hexagonal Y-Fe-Bi compound Y$_{6}$FeBi$_{2}$ (space group P$\bar{6}$2m), cell parameters taken from Y$_{6}$FeSb$_{2}$ by PBEsol+DMFT -> Sommerfeld coefficient 26.001 mJ/(mol K²)
CoRuP2 (space group P21/m), (001) surface, 11.5 Å film by PBEsol+DMFT -> Sommerfeld coefficient 5.432 mJ/(mol K²)
hexagonal Y-Ni-Mg compound YNi$_{2}$Mg$_{3}$ (space group P6/mmm) by PBEsol+DMFT -> Sommerfeld coefficient 9.198 mJ/(mol K²)
tetragonal ordered Al$_{0.5}$Ga$_{0.5}$NbSb (space group P$\bar{4}$m2) by PBEsol+DMFT -> Sommerfeld coefficient 3.810 mJ/(mol K²)
rhombohedral zirconium cobalt nickel silicide (Zr$_{2}$CoNiSi$_{2}$) (space group R$\bar{3}$m) by PBEsol+DMFT -> Sommerfeld coefficient 9.900 mJ/(mol K²)
trigonal VWSe$_{3}$Te (space group P3m1), cell parameters taken from TaWSe$_{3}$Te by PBEsol+DMFT -> Sommerfeld coefficient 20.976 mJ/(mol K²)
orthorhombic niobium molybdenum silicide (NbMo$_{2}$Si$_{6}$) (space group C222), -2% isotropic strain within the (001) plane by PBEsol+DMFT -> Sommerfeld coefficient 7.101 mJ/(mol K²)
orthorhombic ordered Hf$_{0.5}$Ti$_{0.5}$Mo$_{3}$ (space group Cmmm) by PBEsol+DMFT -> Sommerfeld coefficient 7.284 mJ/(mol K²)
rhombohedral ruthenium telluride (Ru$_{2}$Te$_{3}$) (space group R$\bar{3}$) by PBEsol+DMFT -> Sommerfeld coefficient 9.350 mJ/(mol K²)
V2GeN (space group P63/mmc) by PBEsol+DMFT -> Sommerfeld coefficient 12.712 mJ/(mol K²)
Y2MnCuSi4 (space group Amm2) by PBEsol+DMFT -> Sommerfeld coefficient 28.120 mJ/(mol K²)
CaCrMnP2 (space group I-4m2) by PBEsol+DMFT -> Sommerfeld coefficient 47.290 mJ/(mol K²)
monoclinic Co-Ni-Al compound CoNi$_{3}$Al$_{2}$ (space group P2/m) by PBEsol+DMFT -> Sommerfeld coefficient 28.158 mJ/(mol K²)
tetragonal Ni-Zn compound Ni$_{8}$Zn (space group I4/mmm) by PBEsol+DMFT -> Sommerfeld coefficient 109.89 mJ/(mol K²)
rhombohedral copper mercury cobalt sulfide (Cu$_{3}$HgCo$_{4}$S$_{8}$) (space group R$\bar{3}$m) by PBEsol+DMFT -> Sommerfeld coefficient 18.85 mJ/(mol K²)
VNiSi (space group Pnma), -1.2% uniaxial strain along [001] by PBEsol+DMFT -> Sommerfeld coefficient 8.139 mJ/(mol K²)
rhombohedral Ru-Rh-Co compound Ru$_{3}$Rh$_{3}$Co (space group R3m) by PBEsol+DMFT -> Sommerfeld coefficient 38.171 mJ/(mol K²)
Ti2Se3 (space group P21/m) by PBEsol+DMFT -> Sommerfeld coefficient 6.015 mJ/(mol K²)
tetragonal Ag-Ni-Co compound AgNi$_{2}$Co$_{3}$ (space group P4/mmm) by PBEsol+DMFT -> Sommerfeld coefficient 174.96 mJ/(mol K²)
CoPt2Pd2 (space group I4/mmm) by PBEsol+DMFT -> Sommerfeld coefficient 51.20 mJ/(mol K²)
rhombohedral chromium silver selenide (Cr$_{6}$AgSe$_{8}$) (space group R$\bar{3}$) by PBEsol+DMFT -> Sommerfeld coefficient 43.39 mJ/(mol K²)
hexagonal Nb-Zn compound NbZn$_{2}$ (space group P6/mmm) by PBEsol+DMFT -> Sommerfeld coefficient 2.754 mJ/(mol K²)
PtPdSi (space group F-43m) by PBEsol+DMFT -> Sommerfeld coefficient 3.123 mJ/(mol K²)
tetragonal samarium iron silicide (SmFeSi) (space group P4/nmm) by PBEsol+DMFT -> Sommerfeld coefficient 8.562 mJ/(mol K²)